Computed values

r-boron monosulfide in R-3m, interstitial H / HSE06 (remark: further charges may be stable) / trap level Et − Ev (-/+) 1.67 eV / trap depth Ec − Et (-/+) 1.28 eV
(10-10) Cu2OsHf3 surface in P-3m1 / r2SCAN / E_vac − EF 3.6 eV
Sn2Ge3 in R3m / LAK / calculated band gap 0.0 eV
CoNiCuS4 in Imma / r2SCAN / C11 192 GPa / C12 78.7 GPa / C13 85.1 GPa / C22 189 GPa / C23 87.7 GPa / C33 183 GPa
Zn16CuLa2 in R3m / r2SCAN / formation energy from the elements -0.3 eV atom⁻¹
C6HF5O in Cc, under uniaxial strain of -2% in the [100] direction / r2SCAN+D3(BJ)-ATM (remark: doubtful) / orientationally averaged effective hole mass (harmonic average) 7.301 mₑ
LuSeO3F in P2_1/m, missing F atom, growth conditions giving the lowest defect formation energy / r2SCAN with HSE06 band edges (remark: further charges may be stable) / defect formation energy at mid-gap 2.41 eV
SnHgCu2Te4 in I-42m / PET-OMAD-S (machine-learned potential) / lowest optical-branch frequency at the BZ center (negative for an imaginary mode) 32.07 cm⁻¹
K2Cu5(OH)4Cl8·2H2O in Pc / r2SCAN shifted to the HSE06 gap / index of refraction for b-polarized light (589 nm) 1.74 / n (λ = 589 nm, E at 36° to c) 1.80 / n(589 nm) at 38° from the a axis 1.87
RhSrGe2Si in I4mm / r2SCAN / Rh 4d orbital occupancy per atom 8.5 / centre of gravity of the occupied Rh 4d states with respect to the Fermi energy -2.86 eV / Ge 4s orbital occupancy per atom 1.5 / centre of gravity of the occupied Ge 4s states with respect to the Fermi energy -8.33 eV / Ge 4p orbital occupancy per atom 2.8 / centre of gravity of the occupied Ge 4p states with respect to the Fermi energy -3.25 eV
In-doped NiSi(101)/Si(111) interface (In on Si site), 1.95 × 10¹⁴ atoms per square centimeter / HSE06 (remark: an idealized interface; the same calculation in r2SCAN failed its lab check) / E(impurity at interface) − E(impurity in bulk Si) -1.60 eV / segregation energy E_seg from the NiSi interior -1.01 eV / partitioning energy (bulk NiSi minus bulk Si) -0.59 eV / Schottky barrier height change for electrons relative to the clean interface 0.12 eV
La3Si in Cmcm / r2SCAN / average Bader volume of La 32.8 Å^3 / average Bader volume of Si 32.9 Å^3
Fe4Mn2GeSi in P-4m2 / r2SCAN / electric field gradient Vzz at Mn 2.60 ×10²¹ V/m² / asymmetry parameter η of the Mn EFG tensor 0.22 / modulus of the manganese nuclear quadrupole coupling e²Qq/h 20.8 MHz / highest pure quadrupole resonance frequency of manganese 6.17 MHz / electric field gradient Vzz at Ge 0.29 ×10²¹ V/m² / asymmetry parameter η of the Ge EFG tensor 0.00
Nb2Ti3Ir in R-3m, on the lattice of Zr2Ti3Ir / revTPSS / density of states within about 0.2 eV of the Fermi energy 1.039 states/eV per atom
Ga2MgTeS6 in C2/c / r2SCAN / K/G 1.90 / longitudinal sound velocity 4.86 km s⁻¹ / shear wave velocity 2.71 km s⁻¹ / average acoustic velocity 3.01 km s⁻¹ / T_Debye 321 K / κL,min 0.73 W/m·K
Sn4La8O3 in Pmm2 / r2SCAN+rVV10 (remark: the magnetic order is undecided) / total magnetic moment per atom 0.1 Bohr magnetons per atom
SiO2-B2O3-ZnO glass (molar ratio 70.8:12.4:16.9) / r2SCAN+rVV10 (remark: a learned potential made the glass) / Cahill–Pohl κ_min at 300 K 0.96 W/m·K / high-temperature limit of the Cahill-Pohl minimum thermal conductivity 1.1 W/m·K / P-wave velocity VP 5.18 km s⁻¹ / transverse speed of sound 2.99 km s⁻¹
Au4AgSc in C2/m / r2SCAN / formation energy from the elements -0.4 eV atom⁻¹
C3H5BrCuN3S in P2_1/c / r2SCAN+rVV10 / modulus of rigidity (G) 6.2 GPa / Young's modulus E 16.6 GPa / ν 0.33 / density ρ 2.51 g/cc / bulk modulus (K) 15.5 GPa / universal anisotropy index A^U 3.7
β-cerium disulfide / r2SCAN / density ρ 5.02 g/cc [observed: density 4.9 g/cm³ (orthorhombic)]
GaTl4Br5 in I4/mmm / r2SCAN with spin–orbit coupling / SOC-induced valence-band spin splitting 0.00 meV / k-linear spin-splitting coefficient of the valence band 0.00 eV Å / conduction-band spin splitting Δc 0.00 meV / spin-splitting parameter α of the conduction band 0.00 eV Å
rock-salt lead monosulfide / r2SCAN with spin–orbit coupling / SOC-induced valence-band spin splitting 0.00 meV / k-linear spin-splitting coefficient of the valence band 0.00 eV Å / conduction-band spin splitting Δc 0.00 meV / spin-splitting parameter α of the conduction band 0.00 eV Å
GaPd6Ba2B in R-3m / r2SCAN / ε2 at 0.5 eV excluding the intraband (Drude) term 36 / ε2 at 0.75 eV excluding the intraband (Drude) term 29 / ε2 at 1 eV excluding the intraband (Drude) term 30 / ε2 at 1.25 eV excluding the intraband (Drude) term 21 / ε2 at 1.5 eV excluding the intraband (Drude) term 14 / ε2 at 2 eV excluding the intraband (Drude) term 20
wurtzite GaN in P63mc, Si on Ga's site next to Sn on Ga's site / HSE06 (remark: at or just beyond a band edge in HSE06) / trap level Et − Ev (0/2+) 3.21 eV / trap depth Ec − Et (0/2+) -0.01 eV
TeSe in P1, As-for-Se substitution, 1a site at x = 0.73, y = 0.77, z = 0.84, growth conditions giving the lowest defect formation energy / r2SCAN+rVV10 with HSE06 band edges (remark: further charges may be stable) / E_form at the VBM (q = +2) 1.12 eV / E_form at the VBM (q = +1) 0.76 eV / E_form at the VBM (q = -1) 0.90 eV
Zn2Hg4Se5Te in P3m1 / r2SCAN (remark: doubtful) / atomic volume 28 Å^3/atom
Co4Fe in R-3m / PET-OMat-S (machine-learned potential) / lowest optical-branch frequency at the BZ center (negative for an imaginary mode) 72.83 cm⁻¹
monoclinic Cu2SiS3, Ni-for-Cu substitution, at (0, 0.25, 0.5), Wyckoff 4a / r2SCAN with HSE06 band edges / trap level Et − Ev (0/+) 0.73 eV / trap depth Ec − Et (0/+) 1.72 eV / trap level Et − Ev (-/0) 1.67 eV / trap depth Ec − Et (-/0) 0.78 eV
Sc2BaTe4 in Pnma / r2SCAN+rVV10 / ΔE for the lowest-energy site swap of two unlike atoms 2.84 eV
dimagnesium silicate (Mg2SiO4) in P-3m1, Cr-for-Si substitution, substituted fraction x = 1/6 / r2SCAN / lattice parameter along the a axis 5.944 Å / cell length c 4.812 Å / mean dopant–neighbour distance over the 4 closest atoms 1.777 Å / ΔV/V (per-atom volumes) 0.909 %
BiMgSr2P in Cmc2_1 / r2SCAN+rVV10 / E_hull 68 meV atom⁻¹ / cohesion energy 3.43 eV atom⁻¹ / density ρ 4.83 g/cc / SOC-corrected formation energy -1.055 eV atom⁻¹
(001) AlNi2Dy2 surface in Immm, outermost layer Dy, subsurface Ni2Al / r2SCAN / E_vac − EF 2.4 eV